Pb2SnSe3 in Immm by r²SCAN+rVV10 -> unit-cell volume (Z = 2) 339.1 Å³
InN<sub>2</sub>Y in P3m1, no. 156 by r2SCAN -> conventional cell volume (4 atoms) 67.24 Å³
CsSb<sub>2</sub> in C2/m, no. 12 by r²SCAN+rVV10 -> cell volume 516.1 Å³, number of atoms in the cell 12
BiSe<sub>2</sub>Te<sub>2</sub>V in P2/m, no. 10 by PBE+D3(BJ) -> cell volume (6 atoms) 157.6 Å³, volume per atom 26.26 Å³
AcIr<sub>2</sub> in Fd-3m, no. 227 by r2SCAN -> unit cell volume (Z = 8) 481.4 Å³
O<sub>9</sub>Pb<sub>3</sub>Ti<sub>2</sub>Zr in Pmm2, no. 25 by r2SCAN -> unit cell volume (15 atoms) 203.4 Å³, volume per atom 13.56 Å³
YNi3 in R-3m by r2SCAN -> unit-cell volume (hexagonal axes) 508.3 Å³, number of atoms in the cell 36
C<sub>3</sub>In<sub>3</sub>Ti in P6<sub>3</sub>/mmc, no. 194 by PET-OMat-S (machine-learned potential) -> unit cell volume 217.6 Å³, number of formula units Z 2